DFT results

Crystal; Space group; System; Method; Result
Pt2AgAu9; P4/mmm; -; r²SCAN; volume per atom 17.1 Å³ per atom
MoV₃O₆; R3, rhombohedral; double counting: fixed, bands: r2scan, kelvin: 600; r2SCAN+DMFT at 600 K with a fixed double counting; share of the density of states projected onto magnetic ions at the poorer gap edge in dynamical mean-field theory (0 if there is no gap or a wide band sets it) 0.00 %
AlGaN₂(010) (Pmc2₁) [wurtzite (10-10)] deposited on Al₂O₃(011̄2) (R3̄c); -; -; r2SCAN+rVV10; "work of separation (WoS) 1.26 J/m2; shortest interfacial contact distance 1.92 angstrom; interface dipole potential step ΔV -0.04 eV"
MgCa₅Te₆; C2/m, monoclinic; magnesium vacancy (V_Mg); r2SCAN+rVV10 with HSE06 band edges; "E(−1/−2) - E_VBM 0.40 eV; E_CBM - E(−1/−2) 1.97 eV"
Nb6VZn; I4/mmm; -; r²SCAN; "Nb 4d orbital occupancy per atom 4.3; Nb 4d-band center vs. EF (occupied states) -1.84 eV; V 3d orbital occupancy per atom 3.8; V 3d-band center vs. EF (occupied states) -1.41 eV; Zn 3d orbital occupancy per atom 9.9; Zn 3d-band center vs. EF (occupied states) -7.22 eV"
Mn2FeGa3; Cmce; -; r²SCAN; volume per atom 13.7 Å³ per atom
Eu2GeRuO8; P1; -; r²SCAN; "me* at 8° from b 23 m_0; me* at 8° from a 50 m_0"
Ti₇Cu₄S₁₆(0001); R3m, rhombohedral; a half-occupied layer of Cu termination above Cu, 4 S, 3 Ti, 4 S and Cu; r²SCAN; electron work function 5.01 eV
SnInTa₄C₂; P6̄m2, hexagonal; -; PET-OMAD-S (machine-learned potential); E_form -0.45 eV atom⁻¹
Ga₄CdSb₄S(011̄20); R3m, rhombohedral; Ga₄Sb₄ termination above CdS, from the bulk band edges; r2SCAN+rVV10; E_vac − E_VBM 4.69 eV
VAg₃Se₃S; R3m, rhombohedral; sulfur-on-selenium antisite (S_Se), growth conditions most conducive to defect formation; r2SCAN+rVV10 with HSE06 band edges; defect formation energy of the 0 charge state for EF at the valence band edge 0.26 eV
CePaN2Te; I4mm; -; r²SCAN; "average net Bader charge per Ce atom 1.84 e; average net Bader charge per Pa atom 2.43 e; average net Bader charge per N atom -1.55 e; average net Bader charge per Te atom -1.16 e"
M'-TaLuO₄; -; substitutional tungsten on the tantalum site (W_Ta); r2SCAN with HSE06 band edges; "number of unpaired electrons (q = +1) 0.00; number of unpaired electrons (q = 0) 1; number of unpaired electrons (q = -1) 2"
KCl₂F; P4/mmm, tetragonal; -; HSE; "unit-cell parameter a 3.793 angstrom; c-axis lattice parameter 7.061 angstrom; mass density 2.108 g/cc; avg. NN distance rNN 2.306 angstrom; mean nearest-neighbour (NN) distance of potassium for a coordination number of 4 2.682 angstrom"
NiCa₂Te₄O₁₀Cl₂; P1̄, triclinic; substitutional bismuth on the tellurium site (Bi_Te) (4-fold site), 1 out of 8; HSE; "unit-cell parameter a 5.437 angstrom; unit-cell parameter b 7.303 angstrom; c-axis lattice parameter 8.825 angstrom; mean dopant-site bond length (CN = 4) 2.227 angstrom; relative change in volume per atom 0.380 %"
Ir₂Y₃Si₂; Cmcm, orthorhombic; -; r²SCAN; "DOS at the Fermi level (SOC included) 0.45 per eV per atom; spin-orbit-corrected cohesive energy E_coh 5.97 eV atom⁻¹"